formula	symmetry	method	remark	result
MoMnBa₂O₆	P4/mmm, No. 123	PBEsol	doubtful	unit cell volume (Z = 1) 125.0 Å³
NiFe₂B₂	P2/m, No. 10	r2SCAN	-	unit cell volume 44.06 Å³; number of atoms in the cell 5
In	I4/mmm	PBEsol	-	unit cell volume (2 atoms) 51.05 Å³
Ir₂MnTiBr₁₂	C2, No. 5	rev-vdW-DF2	-	unit cell volume (32 atoms) 868.8 Å³; volume per atom 27.15 Å³
yttrium orthoniobate	P2₁, No. 4	PBEsol	-	unit cell volume (Z = 2) 141.0 Å³; volume per atom 11.75 Å³
CdHgSSe	P3m1	r2SCAN	-	unit cell volume 219.5 Å³; number of atoms in the cell 8; volume per atom 27.43 Å³
Zn₃Sr₂Ge	Pmm2, No. 25	r2SCAN	-	unit cell volume (6 atoms) 150.1 Å³; volume per atom 25.01 Å³
CoFe₃V₂P₆O₂₄	P1, No. 1	r²SCAN+U	-	unit cell volume 425.2 Å³; number of atoms in the cell 36; volume per atom 11.81 Å³
Tl₂Ba₃O₆	I4/mmm, No. 139	LAK	-	unit cell volume (22 atoms) 421.1 Å³; volume per atom 19.14 Å³
Zr3InN4	Pm-3m	PBE	-	unit cell volume (8 atoms) 100.1 Å³
zinc-blende lead monotelluride	-	PBEsol	-	unit cell volume 374.5 Å³; number of atoms in the cell 8; volume per atom 46.81 Å³
Hf₃TaSi₃Ge	Pm, No. 6	PET-MAD-S 1.6 (machine-learned potential)	-	unit cell volume (8 atoms) 133.3 Å³; volume per atom 16.67 Å³
Re₂MoNaO₆	P1̄, No. 2	r2SCAN	-	unit cell volume 508.4 Å³; number of atoms in the cell 40; volume per atom 12.71 Å³
In₂AuIr	Fm3̄m, No. 225	BEEF-vdW	-	unit cell volume 305.5 Å³; number of formula units Z 4; volume per atom 19.10 Å³
Al₃Ti₄C₂	P3m1, No. 156	r2SCAN	-	unit cell volume 128.2 Å³; number of atoms in the cell 9
In4TeSe2S	Cm	r²SCAN+D3(BJ)	-	unit cell volume 487.4 Å³; number of formula units Z 2
Zr₃Hf₅Ti	P6̄2m, No. 189	PET-OMAD-S (machine-learned potential)	-	unit cell volume 190.3 Å³; number of formula units Z 1
CaNb2O6	C2/m	PBEsol	-	unit cell volume 245.5 Å³; number of atoms in the cell 18
HgSrSbH	P4/nmm, No. 129	r2SCAN	-	unit cell volume (Z = 2) 185.4 Å³
BiAl₅As₂Se₃	Pmm2, No. 25	HSE06	-	unit cell volume (Z = 1) 283.6 Å³; volume per atom 25.78 Å³
magnesium metastannate	I4/mcm, No. 140	PET-OMat-S+D3(BJ) (machine-learned potential)	-	unit cell volume (Z = 4) 239.7 Å³; volume per atom 11.99 Å³
ZnMgO₂	R3̄m, No. 166	PBE	-	unit cell volume (hexagonal axes) 119.3 Å³; number of atoms in the cell 12; volume per atom 9.939 Å³
SrLiSb	P4/nmm, No. 129	GAM	-	unit cell volume 176.4 Å³; number of formula units Z 2; volume per atom 29.39 Å³
ZnRh₅	P4/mmm, No. 123	PBEsol	-	unit cell volume 80.62 Å³; number of formula units Z 1; volume per atom 13.44 Å³